Crystal & Symmetry & System & Method & Result \\
\hline
Ru6CuP4 & P-6m2 & - & r2SCAN & imaginary part of the interband dielectric function at 3 eV 15; imaginary part of the interband dielectric function at 5 eV 12 \\
V2MnNi9 & P4/mmm & - & r2SCAN & resistivity–mean free path product along the worst axis 50.1 ×10⁻¹⁶ Ω m²; degree of transport spin polarisation 15 % \\
zinc metaarsenite & P4_2/mbc & for T = 300 K & r2SCAN & median speed of the phonons responsible for heat conduction along the easiest heat-flow direction 2.1 km/s; median relaxation time of heat-carrying phonons along the highest-κ direction 5.8 ps \\
Ti3AlB4 & Pmmm & - & r2SCAN & elastic stiffness constant C44 204 GPa; elastic stiffness constant C55 206 GPa; elastic stiffness constant C66 227 GPa \\